Calculations on CoMnSe4Zn2 [P-42m] (+1.5% uniaxial deformation along [001]) with hybrid DFT (HSE06) yield a mean transverse strain of -0.327 %.
Calculations on SnGe2F6 [C2/c] with r2SCAN and r2SCAN+rVV10 yield an electronic permittivity of 3.09, an ionic permittivity of 13.9, a refractive index of 1.76, a birefringence of 0.037, a reflectance below the gap of 0.075 and an electronic polarisability of 14.0 Å³ per formula unit.
Calculations on Y2SiS5 [P21/c] with DFT (r2SCAN) yield a theoretical least direct gap of 2.90 eV.
With DFT (r2SCAN), we obtain for O12V3W2 [Pbcn] a net magnetic moment of 0.18 μB/atom.
Calculations on a SrGeO3(10-1)/Ta2O5(111) junction with r2SCAN+rVV10 with HSE06 band edges yield a valence offset (film less substrate) of -0.60 eV and a conduction offset (film less substrate) of -0.02 eV.
With r2SCAN+rVV10, we obtain for a (100)-oriented B1 AlN surface a surface semilocal electron affinity of -1.05 eV and a surface semilocal ionisation energy of 4.80 eV. Measurements on AlN (P63mc) find a surface ionisation energy of 9.5 eV (air-exposed epitaxial film, unchanged after sputter and anneal, synchrotron ARUPS). Measurements on AlN (wurtzite, P63mc) find a surface electron affinity of 1.9 eV (298 K).
Calculations on Tl3Ho2BiTe6 [C2/m] with r2SCAN+rVV10 shifted to the HSE06 gap (remark: 4f levels left out) yield a theoretical onset above band gap of 0.92 eV, an onset of direct absorption at 10 per μm of 2.22 eV, a direct absorption at 589 nm of 6.3 per μm and an efficiency of an ideal solar cell 0.5 μm thick by direct absorption of 10.5 %.
With r2SCAN+rVV10, we obtain for MnS4Te [P2/m] a bulk over shear modulus of 1.61, a longitudinal sound speed of 3.97 km/s, a transverse sound speed of 2.32 km/s, a mean sound speed of 2.57 km/s, a Debye temperature of 276 K and a minimum lattice thermal conductivity of 0.62 W/(m K).
With DFT (r2SCAN), we obtain for Al7Ca2Cu [P-4m2] an interband ε2 (3 eV) of 18 and an interband ε2 (5 eV) of 4.5.
With DFT (r2SCAN), we obtain for F2Mn2OSe2Sr2 [I4/mmm] a theoretical least direct gap of 1.65 eV.
With vdW-DF3-opt2, we obtain for calcite-type CFeO3 a spin moment of Fe of 3.34 μB. In experiments on it, the ordered moment is 5 μB (calcite type, for Fe, neutron diffraction).
With PBEsol+DMFT, we obtain for substitutional Co on the Mg site (Co_Mg) (6-fold site) in Mg2O4Si [Cmc21] (doped with 8.33% cobalt) a largest lasting moment of a d shell in the paramagnet of 2.857 μB and a largest instantaneous moment of a d shell of 2.883 μB.